Simulation summary

formula, symmetry, system, theory, remark, result
tetragonal ordered Hg0.5Zn0.5Te, P-4m2, hole transport, r²SCAN with spin–orbit coupling, "The undoped crystal's own electrons and holes change the coefficient by 10 μV/K or more up to 10¹⁸ per cm³ at 600 K and up to 10¹⁹ at 900 K, and the second set's often at heavier doping and lower temperature too. Those values, of which some even have their sign reversed, hang on the gap, and on giving electrons and holes the same relaxation time. r2SCAN usually makes a gap too narrow. HSE06 gives these bands a gap of 0.67 eV", Seebeck coefficient at 900 K and a carrier concentration of 1e+18 cm⁻³ -90 μV K⁻¹; Seebeck coefficient at 900 K and a carrier concentration of 1e+19 cm⁻³ 303 μV K⁻¹; Seebeck coefficient at 900 K and a carrier concentration of 1e+20 cm⁻³ 214 μV K⁻¹; Seebeck coefficient at 900 K and a carrier concentration of 1e+21 cm⁻³ 84 μV K⁻¹
tetragonal Y-Pt-In compound Y2PtIn, P4/mmm, -, r2SCAN, -, average Bader volume of Y 16.2 Å^3; average Bader volume of Pt 29.7 Å^3; average Bader volume of In 33.8 Å^3
rhombohedral Y-Ag-Au-Al compound Y4Ag2AuAl, R-3m, -, r2SCAN, -, ρλ along the worst axis 18.6 ×10⁻¹⁶ Ω m²
monoclinic PtCl3I, C2/m, under biaxial strain of -2.4% in the (001) plane, rVV10, -, min. optical phonon freq. at Γ (imag. as negative) 58.54 cm^-1
cubic ordered Cu2In0.5Al0.5, F-43m, -, r2SCAN, -, distance between nearest copper atoms 2.43 angstrom; Cu–Al nearest-neighbor distance 2.86 angstrom; Cu–In nearest-neighbor distance 2.86 angstrom
rhombohedral BGa3Al3Sb7, R3m, -, MS0, doubtful: it includes the strain energy of another functional's geometry, enthalpy of formation 0.0 eV/atom
CaRh3ZnSi, P-6m2, -, r2SCAN, -, ρλ along the worst axis 26.9 ×10⁻¹⁶ Ω m²
tetragonal FeBeSi (iron beryllium silicide), I4mm, -, r2SCAN, -, enthalpy of formation -0.3 eV/atom
BiOBr/Bi2Te3 bilayer, -, -, r²SCAN+rVV10, -, interfacial binding energy (E_b) 11.77 meV Å⁻²; d_interlayer 3.588 angstrom
Ho2O3, C2/m, at 300 K, r2SCAN, -, a-axis phonon thermal conductivity κ_ph 4.0 W m⁻¹ K⁻¹; κ_ph ∥ b 4.9 W m⁻¹ K⁻¹; LTC along the c-axis 3.8 W m⁻¹ K⁻¹
KCd2GaO4, I-42m, -, HSE06, -, computed smallest direct gap 2.40 eV; computed band gap in the presence of spin-orbit coupling 2.38 eV
21R-SiC, -, T = 300 K, r2SCAN, -, median mean free path of heat carriers 580 nm; thermal-conductivity-weighted median phonon group velocity 7.2 km s⁻¹; median phonon lifetime (heat-carrying modes) 82 ps
tetragonal Rb2NaScBr6 (rubidium sodium scandium bromide), I4/m, "point defect H_i (q = 0), cell size N_atoms = 30", GAM, -, net spin magnetic moment per cell 1 μB
defect chalcopyrite CdGa2Te4(110) surface, I-4, "top layer a half-occupied layer of CdGa, then Te, from the bulk band edges", HSE06, -, surface ionisation energy 5.6 eV
monoclinic TlSr2TaO6 (thallium strontium tantalum oxide), P21/c, point defect V_O, the study of a defect in DD-RSH-CAM (with r²SCAN's lattice and size correction), -, E_C − E_D (DD-RSH-CAM) 2.01 eV; DD-RSH-CAM depth of the defect's deepest level from the nearer band edge 2.01 eV
rhombohedral YNiSi2 (yttrium nickel silicide), R-3m, -, PBEsol+DMFT, -, largest persistent d-electron local moment in the paramagnet 0.034 μB; max. d-shell μ_inst 0.957 μB; mass enhancement m*/m 1.042
tetragonal Zn2GaPN4, I-4, "point defect H_i, under the most favorable growth conditions for the defect", r²SCAN with HSE06 band edges, -, formation energy in the +1 charge state with the Fermi level at the valence band maximum -0.26 eV; formation energy in the -1 charge state with the Fermi level at the valence band maximum 5.79 eV
monoclinic C16H16BrNO4, Cc, -, r²SCAN+rVV10, -, energy offset between the first and second valence bands 0.00 eV
inverse spinel CuCo2O4, Imma, T = 300 K, r²SCAN+U, -, 3rd-order/2nd-order force ratio in percent for thermal displacements with classical statistics 16; four-phonon percentage of the total scattering rate of heat-carrying phonons 3; tunnelling contribution as a percentage of thermal conductivity 1
cubic InP, F-43m, "point defect Ta_In, under the most favorable growth conditions for the defect", r²SCAN+rVV10 with HSE06 band edges, -, formation energy in the +2 charge state with the Fermi level at the valence band maximum 1.36 eV; formation energy in the +1 charge state with the Fermi level at the valence band maximum 1.93 eV; formation energy in the 0 charge state with the Fermi level at the valence band maximum 2.84 eV; formation energy in the -1 charge state with the Fermi level at the valence band maximum 4.78 eV
triclinic C12H22Cl2CoN2O12, P-1, -, HSE06, -, max abs(m) in Co atomic spheres 2.66 μB
SrAs2Se2S2, P1, -, r2SCAN, -, Hill shear modulus 8.79 GPa; Hill-averaged Young's modulus 23.14 GPa; alloy formation enthalpy from the P1 parent compounds SrAs2S4 and SrAs2Se4 -3.455 meV atom⁻¹; polycrystalline Poisson's ratio ν (Hill average) 0.316; polycrystalline longitudinal sound velocity 2.908 km s⁻¹; transverse wave speed c_T in a polycrystalline solid 1.510 km s⁻¹
monoclinic Ba-Pd-Bi compound Ba2Pd2Bi, C2/c, -, r²SCAN+rVV10, -, optical reflectivity R at 450 nm 40 %; optical reflectivity R at 550 nm 41 %; optical reflectivity R at 633 nm 43 %; optical reflectivity R at 650 nm 44 %
HfZr3Sb4, P3m1, -, r2SCAN, -, "optical dielectric constant (real part, 633 nm) 2.0; imaginary permittivity ε″ at 633 nm 13"
tetragonal ordered Mg0.25Cd0.5Zn0.25Te, I-4, "point defect V_Cd, 2c position, (x, y, z) = (0, 0.5, 0.25), growth chemical potentials minimizing the defect's E_form", r²SCAN+rVV10 with HSE06 band edges, further charges may be stable, formation energy for E_F in the middle of the band gap 1.16 eV
monoclinic TlFeSe2 (thallium iron selenide), C2/m, -, r²SCAN with spin–orbit coupling, -, MCA constant 0.49 MJ/m³; magnetocrystalline anisotropy energy 0.32 meV per magnetic atom
orthorhombic SrZnF4 (strontium zinc fluoride), Cmc21, -, r2SCAN, -, α_e 4.79; stabilisation energy of the electron polaron 208 meV; electron polaron mass 1.9 m0; Frohlich coupling strength for holes 16.7; effective longitudinal optical phonon frequency 40 meV
Cs5Rb3Br8, R-3m, -, r²SCAN+rVV10, -, density-of-states mass of conduction electrons 0.38 m0; N_c at 300 K 5.9e+18 cm⁻³; energy difference between the first and second conduction bands 0.55 eV; hole effective mass 2.7 m0; valence band DOS mass 11 m0; hole effective density of states (Nv) at 300 K 9e+20 cm⁻³
cubic KCl(100) deposited on stannite-type Cu2CdGeTe4(001), -, -, r²SCAN+rVV10, -, work of separation per unit area 0.29 J/m²; shortest distance across the interface 2.41 angstrom; interface dipole Δ -1.00 eV
monoclinic ordered Hg0.5Cd0.5O(10-1) surface, P21/c, -, r²SCAN+rVV10, -, surface energy per unit area 0.7 J/m²
tetragonal W-Ir-Al compound WIr2Al(110) surface, P4/mmm, film 6.0 angstroms in thickness, HSE12s+SOC, -, mean density of states in a window of roughly ±0.2 eV centred on E_F 0.534 states/eV per atom
monoclinic Al2B2AsBi3, C2, with the lattice vectors of Ga2B2AsBi3, SevenNet-0 (machine-learned potential), doubtful: it relaxed to a cell whose proportions differ from the given one's by over 8%, min. optical phonon freq. at Γ (imag. as negative) 38.39 cm^-1